First-principles data

DFT (r2SCAN) predicts that Ir5CoAl6 in Cmmm, no. 65 has a magnetic moment of 0.75 μB per formula unit.
hybrid DFT (HSE06) predicts that VNbO4 in I4_1/a, no. 88 has a magnetic moment of 2.00 μB per formula unit.
DFT (r2SCAN) predicts that SrAuGa in Imm2, no. 44 has a net magnetic moment of 0.00 μB per formula unit.
DFT (r2SCAN) predicts that ZrCu4Si2 in P4_2/mnm, no. 136 has a net magnetic moment of 0.00 μB/formula unit.
r2SCAN+D3(BJ) predicts that Hf2VS2Se4 in Cm, no. 8 (remark: another spin order may be lower) has a net magnetic moment of 1.19 μB per formula unit.
DFT (LDA) gives TaFe in Pm-3m, no. 221 a total spin moment per formula unit of 0.82 μB.
optB88-vdW predicts that Fe4Mn2CoPt in P4/mmm, no. 123 (remark: another spin order may be lower) has a magnetic moment of 16.90 μB per formula unit.
DFT (r2SCAN) predicts that TiWMn2 in Fm-3m, no. 225 has a magnetic moment per formula unit of 0.00 μB.
WC gives MnPtNi6 in Fm-3m, no. 225 (remark: another spin order may be lower) a magnetic moment of 7.25 μB per formula unit.
r2SCAN+U gives ZnCo3O7 in R-3, no. 148 a total magnetic moment of 0.00 μB/formula unit.
DFT (r2SCAN) gives Rh4H3 in Fd-3m a net moment of 3.48 μB/formula unit.
DFT (r2SCAN) gives Sr3Pd2Bi3 in Cmcm, no. 63 a net magnetic moment of 0.00 μB/formula unit.